Task: estimate the r2SCAN result for Ba2N2PtRh (Pmmm).
Answer: ωp 4.58 eV, r.m.s. Fermi speed 7.33 ×10⁵ m/s, ρλ 17.6 ×10⁻¹⁶ Ω m², plasma frequency along the direction where it is lowest 1.56 eV, maximum plasma frequency 5.53 eV and figure of merit ρλ along the optimal transport axis 12.2 ×10⁻¹⁶ Ω m²

Q: What does r²SCAN+rVV10 give for Ga4NaNdSe8 (Fddd)?
A: The EFG tensor eigenvalue Vzz for Na is -0.26 ×10²¹ V/m², the η of the EFG at Na is 0.81, the Na NQCC (absolute value) is 0.655 MHz and the highest NQR transition frequency for Na is 0.361 MHz.

Q: What does HSE06 + SOC give for the In0.75Al0.25As0.5P0.5/In0.8125Al0.1875As0.6875P0.3125 heterojunction, coherently strained to (001)-oriented In0.75Al0.25As?
A: The barrier height for electrons going from In0.75Al0.25As0.5P0.5 to In0.8125Al0.1875As0.6875P0.3125 is -0.169 eV, the barrier height for holes going from In0.75Al0.25As0.5P0.5 to In0.8125Al0.1875As0.6875P0.3125 is -0.0751 eV, the theoretical band gap of In0.75Al0.25As0.5P0.5 is 1.21 eV and the theoretical band gap of In0.8125Al0.1875As0.6875P0.3125 is 0.966 eV.

Q: What does rVV10 give for SnSe (Fmm2) (at 1 GPa)?
A: The longest Se bond length in the first coordination shell is 3.035 Å and the volumetric change is -3.473 %.

Task: estimate the r2SCAN result for O12SSi2Ta2 (Cc).
Answer: elastic constant C44 48.9 GPa, elastic constant C55 49.9 GPa, elastic constant C66 55.5 GPa, elastic constant C15 -3.0 GPa, elastic constant C25 -16.5 GPa and elastic constant C35 -11.5 GPa

Task: estimate the PET-MAD-S 1.6 (machine-learned potential) result for At6Cs2K3Rb (Cm).
Answer: bulk modulus B 8 GPa

Task: estimate the r2SCAN result for Sr12Au5In (Immm).
Answer: EFG tensor eigenvalue Vzz for In -7.42 ×10²¹ V/m², η of the EFG at In 0.71, In NQCC (absolute value) 138 MHz and highest NQR transition frequency for In 22.1 MHz

Task: estimate the PBEsol result for the BLiSi2(101) surface (P42/nmc).
Answer: E_surf 1.4 J m⁻²

Q: What does r2SCAN give for F4Li2V (Imma)?
A: The thermal-conductivity-weighted median phonon mean free path at 300 K from r2SCAN BTE calculations is 18.9 nm and the Γ_4ph/Γ_total of heat-carrying phonons at 300 K (r2SCAN, BTE) is 10.6 %.

Task: estimate the r2SCAN result for Ga4Rh5Sr2 (Fmmm).
Answer: first-neighbor distance r(Rh–Ga) 2.42 Å and first-neighbor distance r(Sr–Ga) 3.34 Å

Task: estimate the r2SCAN result for the (100) surface of MnPd5S (P4/mmm) (ending in half a plane of MnPd2 over Pd3S).
Answer: E_surf 1.4 J m⁻²

Task: estimate the r2SCAN result for Fe4Sb3 (C2/m).
Answer: mean atomic volume 18 Å³/atom

Q: What does r2SCAN give for ScMgZnGa (F-43m)?
A: The theoretical energy band gap is 0.0 eV.

Task: estimate the r²SCAN+rVV10 result for (HfO2)0.626(La2O3)0.227(TiO2)0.147 glass (remark: a learned potential made the glass; this method failed its lab check; its conductivities tend to be low).
Answer: κ at 300 K in the Allen-Feldman model 0.768 W/m-K and thermal diffusivity coefficient at 300 K 0.329 mm²/s

Q: What does AM05 give for an O_{N} center (next to 4 Ga) in Ga2In3N5 (I-4m2) (1 of 25 replaced) (remark: doubtful: it includes the strain energy of another functional's geometry)?
A: The substitution energy E_sub is -1.9 eV.

Q: What does r²SCAN+rVV10 give for the Cs3H2I(01-12) surface (P-3m1)?
A: The surface ionization energy is 4.0 eV.